Simulation summary

DD-RSH-CAM gives CO2 (No. 136) a computed band gap of 12.4 eV.
r²SCAN+U gives KFe(SeO4)2 (No. 12) a computed band gap of 2.7 eV.
PBEsol+SOC predicts that Co2Ni2GeSi (P4mm) (on the lattice of Pt2Ni2GeSi) has a computed band gap of 0.0 eV.
DFT-HSE06 gives Cs2Rb2OI2 (No. 139) a computed band gap of 2.4 eV.
DFT-HSE06 gives HfSn3O8 (No. 47) a computed band gap of 3.4 eV.
DFT-HSE06 predicts that YBiO4 (P21/c) has a computed band gap of 2.2 eV.
DFT-HSE06 gives SrBiCuS2Se (No. 63) a computed band gap of 2.2 eV.
DFT-HSE06 predicts that Co4(C2O4)(PO4)2·2H2O (P21/c) has a computed band gap of 4.3 eV.